According to DFT-r2SCAN, Rb2ThF6 (P-62m) has a 1D u_rms(Rb) at 0 K of 0.050 Å, a 1D u_rms(Th) at 0 K of 0.030 Å and a 1D u_rms(F) at 0 K of 0.066 Å. According to DFT-r2SCAN, Ba2InNbO6 (Fm-3m) has a 1D u_rms(Ba) at 0 K of 0.037 Å, a 1D u_rms(In) at 0 K of 0.030 Å, a 1D u_rms(Nb) at 0 K of 0.030 Å and a 1D u_rms(O) at 0 K of 0.062 Å. At the DFT-r2SCAN level, GdCu2O4 (C2/c) shows a 1D u_rms(Gd) at 0 K of 0.030 Å, a 1D u_rms(Cu) at 0 K of 0.037 Å and a 1D u_rms(O) at 0 K of 0.054 Å. At the r2SCAN+rVV10 level, Ba4SrTe5 (R-3m) shows a 1D u_rms(Ba) at 0 K of 0.041 Å, a 1D u_rms(Sr) at 0 K of 0.046 Å and a 1D u_rms(Te) at 0 K of 0.042 Å. According to DFT-r2SCAN, BaAu (Pnma) has a 1D u_rms(Ba) at 0 K of 0.044 Å and a 1D u_rms(Au) at 0 K of 0.043 Å. According to DFT-r2SCAN, alpha-CaSiO3 (C2/c) has a 1D u_rms(Ca) at 0 K of 0.050 Å, a 1D u_rms(Si) at 0 K of 0.042 Å and a 1D u_rms(O) at 0 K of 0.061 Å. According to r2SCAN+U, ScIn2CrO6 (R3) has a 1D u_rms(Sc) at 0 K of 0.040 Å, a 1D u_rms(In) at 0 K of 0.033 Å, a 1D u_rms(Cr) at 0 K of 0.035 Å and a 1D u_rms(O) at 0 K of 0.053 Å. At the DFT-r2SCAN level, K2ThF6 (P-62m) shows a 1D u_rms(K) at 0 K of 0.060 Å, a 1D u_rms(Th) at 0 K of 0.030 Å and a 1D u_rms(F) at 0 K of 0.066 Å. According to DFT-r2SCAN, Cs2LiY(BH4)6 (Fm-3) has a 1D u_rms(Cs) at 0 K of 0.057 Å, a 1D u_rms(Li) at 0 K of 0.147 Å, a 1D u_rms(Y) at 0 K of 0.045 Å, a 1D u_rms(B) at 0 K of 0.081 Å and a 1D u_rms(H) at 0 K of 0.154 Å. At the r2SCAN+rVV10 level, Rb4In2S5 (P-1) shows a 1D u_rms(Rb) at 0 K of 0.060 Å, a 1D u_rms(In) at 0 K of 0.043 Å and a 1D u_rms(S) at 0 K of 0.063 Å. At the DFT-r2SCAN level, LiBa2ReN4 (P21/m) shows a 1D u_rms(Li) at 0 K of 0.082 Å, a 1D u_rms(Ba) at 0 K of 0.038 Å, a 1D u_rms(Re) at 0 K of 0.029 Å and a 1D u_rms(N) at 0 K of 0.062 Å. At the DFT-r2SCAN level, perite (PbBiO2Cl) shows a 1D u_rms(Pb) at 0 K of 0.035 Å, a 1D u_rms(Bi) at 0 K of 0.032 Å, a 1D u_rms(O) at 0 K of 0.059 Å and a 1D u_rms(Cl) at 0 K of 0.068 Å. According to DFT-r2SCAN, FeGa3 (P42/mnm) has a 1D u_rms(Fe) at 0 K of 0.036 Å and a 1D u_rms(Ga) at 0 K of 0.043 Å. According to DFT-r2SCAN, orthorhombic Y2TiO5 (Pnma) has a 1D u_rms(Y) at 0 K of 0.035 Å, a 1D u_rms(Ti) at 0 K of 0.036 Å and a 1D u_rms(O) at 0 K of 0.055 Å. According to DFT-r2SCAN, Ca3Ga5 (Cmcm) has a 1D u_rms(Ca) at 0 K of 0.053 Å and a 1D u_rms(Ga) at 0 K of 0.045 Å. According to DFT-r2SCAN, HfZr3O8 (I-42m) has a 1D u_rms(Hf) at 0 K of 0.030 Å, a 1D u_rms(Zr) at 0 K of 0.034 Å and a 1D u_rms(O) at 0 K of 0.055 Å. At the DFT-r2SCAN level, GaAlAsP (R3m) shows a 1D u_rms(Ga) at 0 K of 0.043 Å, a 1D u_rms(Al) at 0 K of 0.051 Å, a 1D u_rms(As) at 0 K of 0.040 Å and a 1D u_rms(P) at 0 K of 0.047 Å. According to DFT-r2SCAN, Na3AlAs2 (Ibam) has a 1D u_rms(Na) at 0 K of 0.079 Å, a 1D u_rms(Al) at 0 K of 0.054 Å and a 1D u_rms(As) at 0 K of 0.047 Å. According to r2SCAN+U, MgCr2O6 (Amm2) has a 1D u_rms(Mg) at 0 K of 0.054 Å, a 1D u_rms(Cr) at 0 K of 0.042 Å and a 1D u_rms(O) at 0 K of 0.066 Å. According to r2SCAN+rVV10, Lu2CdSe4 (Fd-3m) has a 1D u_rms(Lu) at 0 K of 0.036 Å, a 1D u_rms(Cd) at 0 K of 0.043 Å and a 1D u_rms(Se) at 0 K of 0.043 Å. According to r2SCAN+rVV10, Ba2SnSb2 (Cmc21) has a 1D u_rms(Ba) at 0 K of 0.043 Å, a 1D u_rms(Sn) at 0 K of 0.043 Å and a 1D u_rms(Sb) at 0 K of 0.043 Å. At the DFT-r2SCAN level, GdCuS2 (P21/c) shows a 1D u_rms(Gd) at 0 K of 0.035 Å, a 1D u_rms(Cu) at 0 K of 0.052 Å and a 1D u_rms(S) at 0 K of 0.049 Å. According to DFT-r2SCAN, Nb4Ni2N (Fd-3m) has a 1D u_rms(Nb) at 0 K of 0.033 Å, a 1D u_rms(Ni) at 0 K of 0.041 Å and a 1D u_rms(N) at 0 K of 0.049 Å. According to DFT-r2SCAN, CsCdP3O9 (Pnma) has a 1D u_rms(Cs) at 0 K of 0.048 Å, a 1D u_rms(Cd) at 0 K of 0.039 Å, a 1D u_rms(P) at 0 K of 0.045 Å and a 1D u_rms(O) at 0 K of 0.066 Å. At the DFT-r2SCAN level, CuMnSbS4 (Imma) shows a 1D u_rms(Cu) at 0 K of 0.051 Å, a 1D u_rms(Mn) at 0 K of 0.048 Å, a 1D u_rms(Sb) at 0 K of 0.038 Å and a 1D u_rms(S) at 0 K of 0.053 Å. According to r2SCAN+U, NiCr2TiO6 (R3) has a 1D u_rms(Ni) at 0 K of 0.038 Å, a 1D u_rms(Cr) at 0 K of 0.035 Å, a 1D u_rms(Ti) at 0 K of 0.037 Å and a 1D u_rms(O) at 0 K of 0.051 Å. At the r2SCAN+U level, Na2NiO2 (Cmc21) shows a 1D u_rms(Na) at 0 K of 0.062 Å, a 1D u_rms(Ni) at 0 K of 0.038 Å and a 1D u_rms(O) at 0 K of 0.057 Å. At the r2SCAN+U level, CoAl2O4 (Fd-3m) shows a 1D u_rms(Co) at 0 K of 0.038 Å, a 1D u_rms(Al) at 0 K of 0.042 Å and a 1D u_rms(O) at 0 K of 0.049 Å. According to DFT-r2SCAN, La4SiO8 (Pnma) has a 1D u_rms(La) at 0 K of 0.033 Å, a 1D u_rms(Si) at 0 K of 0.043 Å and a 1D u_rms(O) at 0 K of 0.060 Å. According to r2SCAN+rVV10, YAgTe2 (P3m1) has a 1D u_rms(Ag) at 0 K of 0.052 Å, a 1D u_rms(Y) at 0 K of 0.045 Å and a 1D u_rms(Te) at 0 K of 0.041 Å. According to r2SCAN+U, NiSeO3·2H2O (P21/c) has a 1D u_rms(Ni) at 0 K of 0.042 Å, a 1D u_rms(H) at 0 K of 0.135 Å, a 1D u_rms(Se) at 0 K of 0.039 Å and a 1D u_rms(O) at 0 K of 0.064 Å. According to r2SCAN+U, perovskite KNiF3 (Pm-3m) has a 1D u_rms(K) at 0 K of 0.058 Å, a 1D u_rms(Ni) at 0 K of 0.039 Å and a 1D u_rms(F) at 0 K of 0.065 Å.